Q: What does r2SCAN, corrected for spin-orbit coupling give for matlockite-type BrFPb?
A: The calculated E$_{gap}$ is 2.64 eV.

Task: estimate the hybrid DFT (HSE06) result for Cl$_4$OPu (I4/m, no. 87).
Answer: calculated E$_{gap}$ 1.72 eV

Q: What does hybrid DFT (HSE06) give for C11H7Co2N3O7 (P-1)?
A: The calculated E$_{gap}$ is 3.77 eV.

Task: estimate the DFT (r2SCAN) result for Ag$_2$CdSe$_3$SiTe (Cm, no. 8) (at 0.5 GPa).
Answer: calculated E$_{gap}$ 0.67 eV

Task: estimate the HSEsol result for Cl$_6$Fr$_2$InLi (Fm-3m, no. 225).
Answer: calculated E$_{gap}$ 4.32 eV

Task: estimate the HISS result for the (0001) surface of TaNi3 (R-3m) (12.8 Å film).
Answer: calculated E$_{gap}$ 0.00 eV

Task: estimate the hybrid DFT (HSE06) result for C13H14Cl2CoN2 (P21/m).
Answer: calculated E$_{gap}$ 4.05 eV

Q: What does DFT (r2SCAN) give for Pt2PdGe (Fmmm)?
A: The calculated E$_{gap}$ is 0.00 eV.

Task: estimate the r2SCAN+rVV10 result for AtNZr (Pmmn, no. 59).
Answer: calculated E$_{gap}$ 1.09 eV

Task: estimate the DFT (r2SCAN) result for CoIr$_3$ (P4/mmm, no. 123).
Answer: calculated E$_{gap}$ 0.00 eV

Q: What does DFT (LDA) give for a (100) slab of FePtRh$_2$ (I-4m2, no. 119) (7.6 Å thick)?
A: The calculated E$_{gap}$ is 0.00 eV.

Q: What does DFT (r2SCAN) give for Mg2InGa4 (P1)?
A: The calculated E$_{gap}$ is 0.00 eV.

Task: estimate the hybrid DFT (HSE06) result for Mn$_3$Po$_2$Te (Pmmn, no. 59).
Answer: calculated E$_{gap}$ 1.86 eV

Task: estimate the hybrid DFT (HSE06) result for AuO$_8$P$_2$Ru (P-1, no. 2).
Answer: calculated E$_{gap}$ 1.82 eV

Task: estimate the hybrid DFT (HSE06) result for Ca3Cu2Zn2Sb4 (P-3m1).
Answer: calculated E$_{gap}$ 0.19 eV

Q: What does hybrid DFT (HSE06) give for C$_4$KMg$_3$O$_{12}$ (R32, no. 155)?
A: The calculated E$_{gap}$ is 0.05 eV.